Simulation summary

formula  space group  theory  result
Li2Si  R-3m  DFT-PBEsol  cell volume (hexagonal axes) 299.4 Å³; number of formula units Z 6
defect chalcopyrite CdIn₂Te₄  -  DFT-PBEsol  cell volume (14 atoms) 482.7 Å³; volume per atom 34.48 Å³